According to r2SCAN+rVV10, Nb$_3$Cs$_2$Cl$_9$ [C2/m, no. 12] has a density of 3.69 g/cm³, an energy above competing phases of -13 meV/atom and a cohesive energy of 4.26 eV/atom. At the r²SCAN level, NH$_4$SnI$_5$ [P$\bar{4}$2m, no. 111] (no spin) shows a density of 3.07 g/cm³ and a cohesive energy of 2.56 eV/atom. At the r²SCAN level, antifluorite Rh$_2$P shows a density of 9.42 g/cm³, an energy above competing phases of -214 meV/atom, a cohesive energy of 5.60 eV/atom and a states at Fermi level of 0.30 per eV per atom. When Rh2P (Fm-3m) is measured, the density is 9.13 g/cm³ (cubic). At the r²SCAN level, Re$_4$W$_2$C$_3$ [Pbcn, no. 60] shows a density of 17.60 g/cm³, an energy above competing phases of 328 meV/atom, a cohesive energy of 7.44 eV/atom and a states at Fermi level of 0.52 per eV per atom. According to r2SCAN+U, TiAlGdCaO$_6$ [Pc, no. 7] has a density of 5.68 g/cm³ and an energy above competing phases of 5 meV/atom. According to r²SCAN, Sn$_4$Rh$_6$Na [P$\bar{6}$m2, no. 187] has a density of 9.31 g/cm³, a cohesive energy of 4.61 eV/atom and a states at Fermi level of 0.59 per eV per atom. According to r²SCAN, RuTi$_6$As [Pm$\bar{3}$, no. 200] has a density of 6.11 g/cm³, an energy above competing phases of 155 meV/atom, a cohesive energy of 5.09 eV/atom and a states at Fermi level of 1.28 per eV per atom. At the r2SCAN+rVV10 level, Cu$_{12}$CsSe$_{12}$ [Fmmm, no. 69] shows a density of 5.44 g/cm³, a cohesive energy of 3.53 eV/atom and a states at Fermi level of 0.61 per eV per atom. According to r2SCAN+U, Mn$_2$OF$_3$ [Cmcm, no. 63] has a density of 4.24 g/cm³ and an energy above competing phases of 33 meV/atom. According to GGA-PBE, In$_3$MgEu [I$\bar{4}$m2, no. 119] has a density of 6.23 g/cm³, an energy above competing phases of 35 meV/atom, a cohesive energy of 2.38 eV/atom and a states at Fermi level of 0.32 per eV per atom. According to r2SCAN+U, Nb$_2$FeBa$_3$O$_9$ [P$\bar{3}$m1, no. 164] has a density of 6.37 g/cm³ and an energy above competing phases of -26 meV/atom. According to r²SCAN, Nb$_4$Ti$_8$Mg$_6$N$_{17}$ [I4$_1$/a, no. 88] (no spin) has a density of 5.30 g/cm³, a cohesive energy of 5.92 eV/atom and a states at Fermi level of 0.347 per eV per atom. According to r²SCAN, TiIrSi [P-62m] has a density of 10.29 g/cm³, an energy above competing phases of 28 meV/atom, a cohesive energy of 6.53 eV/atom and a states at Fermi level of 0.63 per eV per atom. At the r2SCAN+rVV10 level, Li$_4$Na$_2$S$_3$ [I4/mmm, no. 139] shows a density of 1.89 g/cm³, an energy above competing phases of 2 meV/atom and a cohesive energy of 3.44 eV/atom. At the r²SCAN level, IrMn$_7$LiGe$_3$ [Imm2, no. 44] shows a density of 7.92 g/cm³, a cohesive energy of 3.79 eV/atom and a states at Fermi level of 0.551 per eV per atom. At the r²SCAN level, FeBeLi$_4$N$_4$ [I222, no. 23] shows a density of 2.70 g/cm³, an energy above competing phases of 118 meV/atom and a cohesive energy of 3.91 eV/atom. At the GGA-PBE level, AlMnSi [P3$_1$12, no. 151] (no spin) shows a density of 4.97 g/cm³ and a cohesive energy of 4.33 eV/atom. According to GGA-PBEsol, Ga2NP [P-4m2] has a density of 4.981 g/cm³, a mean distance to the nearest neighbour of 2.099 Å, a lattice constant a of 3.523 Å, a lattice constant c of 4.954 Å and a mean distance from the Ga site to its 4 nearest neighbours of 2.160 Å. At the r2SCAN+rVV10 level, Ag$_2$BaAs$_2$ [I4/mmm, no. 139] shows a density of 7.23 g/cm³, an energy above competing phases of 15 meV/atom, a cohesive energy of 3.52 eV/atom and a states at Fermi level of 0.33 per eV per atom. At the r2SCAN+rVV10 level, Zn$_2$Ba$_3$As$_4$ [C2/m, no. 12] shows a density of 5.62 g/cm³, an energy above competing phases of 3 meV/atom, a cohesive energy of 3.54 eV/atom and a states at Fermi level of 0.09 per eV per atom. According to r2SCAN+rVV10, Fe$_5$Li$_2$S$_8$ [P$\bar{4}$, no. 81] has a density of 3.08 g/cm³ and a cohesive energy of 4.20 eV/atom. According to r2SCAN+U, Ti$_5$Ca$_5$Ge$_2$F$_{38}$ [P$\bar{1}$, no. 2] has a density of 2.83 g/cm³ and an energy above competing phases of 7 meV/atom. According to r²SCAN, scheelite-type TcRbO$_4$ has a density of 3.66 g/cm³, an energy above competing phases of -154 meV/atom and a cohesive energy of 4.91 eV/atom. According to r²SCAN, ThAsF [P4/nmm] has a density of 9.06 g/cm³, a cohesive energy of 5.88 eV/atom and a states at Fermi level of 0.056 per eV per atom.